First-principles data

| compound | symmetry | case | theory | remark | result |
|---|---|---|---|---|---|
| IrAl3 | P63/mmc | Pd substituting for Ir (Pd_Ir), 25% Pd substitution | HISS | - | density of states within about 0.4 eV of the Fermi level 0.177 states/eV per atom |
| Al2VBr8 | C2/c | - | r2SCAN+U+rVV10 | - | mean spins with what they induce (V) 3 μB |
| KMgPO4·H2O | Pmn21 | (010) surface, ending in K over O | DFT-r2SCAN | - | surface energy 0.46 J/m2 |
| RuGa3 | P42/mnm | - | DFT-r2SCAN | - | highest polar longitudinal frequency 345 cm-1 |
| Hg2P2O7·2H2O | P-1 | C substituting for O (C_O), 2i site, fractional coordinates 0.16, 0.76, 0.02, in equilibrium with the competing phases the host would decompose into | r2SCAN with HSE06 band edges | - | formation energy with Fermi level in mid gap 7.43 eV |
| Mg2HfNbN4 | P2/m | - | DFT-r2SCAN | - | energy of formation -1.42 eV/atom |
| Co20Ga3B6 | Fm-3m | - | DFT-r2SCAN | - | volume 9.8 Å³/atom |
| GdAlO3 | R-3c | for T = 600 K | DFT-r2SCAN | - | lattice thermal conductivity 3.5 W/(m K); isotopically pure lattice thermal conductivity 3.5 W/(m K); lattice thermal conductivity in 100 nm grains 3.2 W/(m K); lattice thermal diffusivity 0.95 mm²/s; isochoric heat capacity 3.69 MJ/(m³ K); heat capacity weighted anharmonic linewidth percent of frequency 6.7 |
| Ba2Pd4CuSn3 | P-4m2 | - | DFT-r2SCAN | - | states at Fermi level with spin-orbit coupling 0.52 per eV per atom |
| HfSiO4 | I41/amd | F substituting for O (F_O) | DFT-HSE06 | - | net spin moment (charge +1) 0 μB |
| Y4Ru2Pd | R-3m | - | DFT-r2SCAN | - | unscreened plasma energy of free electrons 3.30 eV; least unscreened plasma energy over polarisations 2.96 eV; lowest plasmon 10.97 eV; plasmonic quality −ε1/ε2 at 633 nm 0.32; sunlight absorbed by an opaque piece 41 %; daylight through a 10 nm film 27 % |
| C15H13HgNOS2 | Cc | - | r2SCAN+rVV10 | - | energy above hull 236 meV/atom; cohesive energy 4.87 eV/atom; density 2.26 g/cm³; formation energy with spin-orbit coupling -0.010 eV/atom |
| Sr2Ni3Si2 | Pmma | - | DFT-r2SCAN | - | net moment 0.00 μB/atom |
| amorphous LaHfO (atomic ratio La:Hf:O = 18.2:18.2:63.6) | - | Si substituting for Hf (Si_Hf), avg. over sites, EF = 0 at the VBM, references Si (elemental) and Hf (hcp, A3) | DFT-r2SCAN | the same calculation in HSE06 failed its lab check; a learned potential made the glass | formation energy (charge +1) 2.31 eV; formation energy (charge 0) 2.36 eV; formation energy (charge -1) 6.07 eV; formation energy (charge -2) 9.83 eV |
| Suzuki-type Li6MgCl8 | Fm-3m | - | DFT-r2SCAN | without LO-TO splitting | top optical phonon 399 cm-1 |
| TiMo4 | R-3m | - | DFT-r2SCAN | - | unscreened plasma energy of free electrons 5.78 eV; least unscreened plasma energy over polarisations 4.95 eV; lowest plasmon 11.14 eV; plasmonic quality −ε1/ε2 at 633 nm 0.04; sunlight absorbed by an opaque piece 34 %; daylight through a 10 nm film 14 % |
| CaZrBi2 | R-3m | - | r2SCAN+rVV10 | - | interband ε2 (3 eV) 11; interband ε2 (5 eV) 9.9 |
| HfNb2Al2 | P4/mbm | - | DFT-r2SCAN | - | energy of formation -0.38 eV/atom |
| La4SnSi | P21/m | - | DFT-r2SCAN | - | nearest neighbours (La–Si) 3.00 Å; nearest neighbours (La–Sn) 3.32 Å |
| Cu2ZnGeTe3S | Cm | interstitial Li (Li_i) | a hydrogen-like model (on r2SCAN+rVV10's band mass) | a hydrogen-like estimate | defect's donor level, below the conduction-band bottom 0.02 eV; defect's deepest level, from the nearer band edge 0.02 eV |
| Ba2Cu2O5 | Pna21 | - | DFT-r2SCAN | signs depend on the cell's orientation | electrons' part of the Pockels coefficient (r33) 5.16 pm/V; electrons' part of the Pockels coefficient (r23) 0.15 pm/V; electrons' part of the Pockels coefficient (r42) 0.10 pm/V; electrons' part of the Pockels coefficient (r51) -0.04 pm/V; electrons' part of the Pockels coefficient (r13) -0.03 pm/V |
| CsRb5OTe2 | Cm | - | DFT-r2SCAN | doubtful | hole mass (harmonic mean over directions) 5.574 m_e |
| HfTiO4 | P-1 | Nb on Hf's site | DD-RSH-CAM | - | transition level above valence band (+1/0) 4.16 eV; transition level below conduction band (+1/0) 1.90 eV; transition level above valence band (0/-1) 4.78 eV; transition level below conduction band (0/-1) 1.28 eV |
| Mg2ZnS3 | Cc | hole carriers | r2SCAN + spin-orbit coupling | - | highest power factor over relaxation time (300 K) 22 ×10¹⁰ W/(m K² s); highest power factor over relaxation time (600 K) 52 ×10¹⁰ W/(m K² s); highest power factor over relaxation time (900 K) 70 ×10¹⁰ W/(m K² s) |
| Ti5Ir | Cmmm | - | DFT-r2SCAN | - | volume 16.2 Å³/atom |
| Mg4RhAu3 | P4/mmm | - | DFT-r2SCAN | - | states at Fermi level with spin-orbit coupling 0.28 per eV per atom |
| ZrGaAl | P-6m2 | - | DFT-r2SCAN | - | colour CIELAB (L*) 75; colour CIELAB (a*) -1; colour CIELAB (b*) 2; colour CIELAB (C*) 3 |
| BeHgZnS3 | Imm2 | -0.75% equibiaxial strain in (100) | r2SCAN+D4 | - | volume 19.2 Å³/atom |
| Bi2Se2S | R3m | F substituting for S (F_S) | DFT-HSE06 | - | transition level above valence band (+1/0) 1.11 eV; transition level below conduction band (+1/0) 0.00 eV |
| Hf2TiPd4P4 | Pm | - | DFT-r2SCAN | - | bulk modulus 155 GPa |
| ZrSi2 | P6222 | - | DFT-r2SCAN | - | density of states within about 0.2 eV of the Fermi level 0.387 states/eV per atom |
| Cu8Au2Si | C2/m | - | DFT-r2SCAN | - | mean Bader charge (Cu) 0.12 e; mean Bader charge (Au) -0.49 e; mean Bader charge (Si) 0.06 e |